First-principles data

According to DFT-r2SCAN, tetragonal Sc6Ru2Li3Ag (I4mm) has a unit cell volume (Z = 2) of 467.4 Å³.
At the SevenNet-l3i5+D3(BJ) (machine-learned potential) level, cubic CdHg3Te4 (P-43m) shows a unit cell volume (8 atoms) of 280.5 Å³.
According to r2SCAN+rVV10, monoclinic V3Te2Se (C2/m) has a unit cell volume of 505.9 Å³ and a number of atoms in the cell of 24.
According to DFT-PBEsol, monoclinic Pd5AuC2 (C2) has a unit cell volume (Z = 2) of 210.6 Å³.